DFT results

When FeO2Cl [C2/m] is calculated with PBEsol+DMFT, the largest paramagnetic-state d-shell local moment at long times is 4.756 μ_B and the largest instantaneous d-electron local moment is 4.778 μ_B.
When tetragonal Co<sub>2</sub>PdNi<sub>9</sub> [P4/mmm, #123] is calculated with PBEsol+DMFT, the largest paramagnetic-state d-shell local moment at long times is 1.399 μ_B, the largest instantaneous d-electron local moment is 1.792 μ_B and the effective mass enhancement is 2.813.
We ran PBEsol+DMFT on VCo3Ni4 [I4/mmm] and found that its largest paramagnetic-state d-shell local moment at long times is 1.073 μ_B, its largest instantaneous d-electron local moment is 1.880 μ_B and its effective mass enhancement is 2.375.
When Y substituting for Sr in BaSrTiS4 [P21/m] (1 in 4) is calculated with PBEsol+DMFT, the largest paramagnetic-state d-shell local moment at long times is 0.517 μ_B and the largest instantaneous d-electron local moment is 1.506 μ_B.
When W substituting for Mo (site 1 of 2) in α-NiMoO4 [C2/m] (12.5% W) is calculated with PBEsol+DMFT, the largest paramagnetic-state d-shell local moment at long times is 1.847 μ_B and the largest instantaneous d-electron local moment is 1.896 μ_B.
When tetragonal NiPt<sub>5</sub>Fe<sub>2</sub> [I4/mmm, #139] (-3.6% biaxial strain in the (001) plane, other dimensions held) is calculated with PBEsol+DMFT, the largest paramagnetic-state d-shell local moment at long times is 2.702 μ_B and the largest instantaneous d-electron local moment is 2.890 μ_B.
When hexagonal PrNiGe [P6<sub>3</sub>/mmc, #194] is calculated with PBEsol+DMFT, the largest paramagnetic-state d-shell local moment at long times is 0.110 μ_B, the largest instantaneous d-electron local moment is 1.022 μ_B and the effective mass enhancement is 1.218.
When tetragonal Ti<sub>2</sub>Cu<sub>3</sub> [P4/nmm, #129] (+3.38% shear strain between [100] and [001]) is calculated with PBEsol+DMFT, the largest paramagnetic-state d-shell local moment at long times is 0.349 μ_B, the largest instantaneous d-electron local moment is 1.697 μ_B and the effective mass enhancement is 1.374.
When tungsten on the titanium site in tetragonal TiMn<sub>3</sub>Ir<sub>2</sub>Al<sub>2</sub> [P-4m2, #115] (1 in 4) is calculated with PBEsol+DMFT, the largest paramagnetic-state d-shell local moment at long times is 2.713 μ_B and the largest instantaneous d-electron local moment is 3.063 μ_B.
When L12 Ni3Fe [Pm-3m] is calculated with PBEsol+DMFT, the largest paramagnetic-state d-shell local moment at long times is 2.526 μ_B and the largest instantaneous d-electron local moment is 2.749 μ_B.
We ran PBEsol+DMFT on TaVSi2As2 [P4mm] (+3.6% biaxial strain in the (110) plane, other dimensions held) and found that its largest paramagnetic-state d-shell local moment at long times is 0.155 μ_B, its largest instantaneous d-electron local moment is 1.833 μ_B and its effective mass enhancement is 1.129.
We ran PBEsol+DMFT on tetragonal Nb<sub>10</sub>FeCo [I4/mmm, #139] and found that its largest paramagnetic-state d-shell local moment at long times is 0.583 μ_B, its largest instantaneous d-electron local moment is 1.932 μ_B and its effective mass enhancement is 1.258.
When tetragonal NbWAu<sub>8</sub> [P4/m, #83] is calculated with PBEsol+DMFT, the largest paramagnetic-state d-shell local moment at long times is 0.582 μ_B, the largest instantaneous d-electron local moment is 1.862 μ_B and the effective mass enhancement is 1.170.
We ran PBEsol+DMFT on La3Ni2S6 [I4/mmm] (-1.2% biaxial strain in the (001) plane) and found that its largest paramagnetic-state d-shell local moment at long times is 0.406 μ_B, its largest instantaneous d-electron local moment is 1.039 μ_B and its effective mass enhancement is 1.846.
We ran PBEsol+DMFT on tetragonal Mn<sub>7</sub>Os [I4/mmm, #139] and found that its largest paramagnetic-state d-shell local moment at long times is 0.941 μ_B, its largest instantaneous d-electron local moment is 2.234 μ_B and its effective mass enhancement is 1.935.
We ran PBEsol+DMFT on RuSi [Immm] and found that its largest paramagnetic-state d-shell local moment at long times is 0.093 μ_B, its largest instantaneous d-electron local moment is 1.433 μ_B and its effective mass enhancement is 1.165.
We ran PBEsol+DMFT on trigonal VSn<sub>2</sub>PtTe<sub>8</sub> [P-3m1, #164] (remark: doubtful: the cells may be in different spin or electronic states, so their differences needn't come from the stated change) and found that its largest paramagnetic-state d-shell local moment at long times is 3.113 μ_B and its largest instantaneous d-electron local moment is 3.370 μ_B.
When orthorhombic FeCo<sub>3</sub>Ge [Cmcm, #63] (at 2 GPa) is calculated with PBEsol+DMFT, the largest paramagnetic-state d-shell local moment at long times is 2.507 μ_B and the largest instantaneous d-electron local moment is 2.723 μ_B.
We ran PBEsol+DMFT on rhombohedral NbBSe [R-3m, #166] and found that its largest paramagnetic-state d-shell local moment at long times is 0.030 μ_B, its largest instantaneous d-electron local moment is 1.681 μ_B and its effective mass enhancement is 1.057.
When SrMn2N3 [Cmcm] (-0.75% biaxial strain in the (010) plane) is calculated with PBEsol+DMFT, the largest paramagnetic-state d-shell local moment at long times is 0.522 μ_B, the largest instantaneous d-electron local moment is 1.980 μ_B and the effective mass enhancement is 1.577.
When trigonal NbSi<sub>5</sub>C<sub>6</sub> [P3m1, #156] is calculated with PBEsol+DMFT, the largest paramagnetic-state d-shell local moment at long times is 0.169 μ_B, the largest instantaneous d-electron local moment is 1.634 μ_B and the effective mass enhancement is 1.080.
We ran PBEsol+DMFT on the (010) surface of orthorhombic MnPt<sub>3</sub>Cu [Cmcm, #63] (9.2 Å film) (remark: not the ground state) and found that its largest paramagnetic-state d-shell local moment at long times is 3.866 μ_B and its largest instantaneous d-electron local moment is 3.986 μ_B.
When the (110) surface of cubic MnCoPtGa [F-43m, #216] (8.4 Å film) is calculated with PBEsol+DMFT, the largest paramagnetic-state d-shell local moment at long times is 3.902 μ_B and the largest instantaneous d-electron local moment is 3.999 μ_B.
We ran PBEsol+DMFT on monoclinic Cd<sub>2</sub>MnI<sub>5</sub>Cl [Cm, #8] and found that its largest paramagnetic-state d-shell local moment at long times is 4.869 μ_B and its largest instantaneous d-electron local moment is 4.882 μ_B.
When the (11-20) surface of trigonal NaNiO<sub>6</sub>I [P312, #149] (9.9 Å film) is calculated with PBEsol+DMFT, the largest paramagnetic-state d-shell local moment at long times is 1.738 μ_B and the largest instantaneous d-electron local moment is 1.973 μ_B.
When trigonal FeMo<sub>3</sub>Al<sub>2</sub> [P3m1, #156] is calculated with PBEsol+DMFT (remark: not the ground state), the largest paramagnetic-state d-shell local moment at long times is 1.623 μ_B and the largest instantaneous d-electron local moment is 2.238 μ_B.
We ran PBEsol+DMFT on Ba substituting for La in LaCo4Al [P-6m2] (1 in 6) and found that its largest paramagnetic-state d-shell local moment at long times is 0.785 μ_B and its largest instantaneous d-electron local moment is 1.602 μ_B.
When Nb6PdRh [Pm-3] is calculated with PBEsol+DMFT, the largest paramagnetic-state d-shell local moment at long times is 0.111 μ_B, the largest instantaneous d-electron local moment is 1.744 μ_B and the effective mass enhancement is 1.133.
We ran PBEsol+DMFT on iron on the copper site in cubic SrCu<sub>4</sub>Sn [F-43m, #216] (1 in 16) and found that its largest paramagnetic-state d-shell local moment at long times is 2.727 μ_B and its largest instantaneous d-electron local moment is 2.820 μ_B.
When MoVSe2Te2 [P3m1] is calculated with PBEsol+DMFT, the largest paramagnetic-state d-shell local moment at long times is 0.708 μ_B and the largest instantaneous d-electron local moment is 1.958 μ_B.
When a neutral Te vacancy (next to 1 Mn and 5 Sn) in MnSn4Te5 [I4] (30-atom cell) is calculated with PBEsol+DMFT (remark: not the ground state), the largest paramagnetic-state d-shell local moment at long times is 4.762 μ_B and the largest instantaneous d-electron local moment is 4.789 μ_B.
When tetragonal MgCoNi<sub>2</sub>C [P4/mmm, #123] is calculated with PBEsol+DMFT, the largest paramagnetic-state d-shell local moment at long times is 0.350 μ_B, the largest instantaneous d-electron local moment is 1.430 μ_B and the effective mass enhancement is 1.486.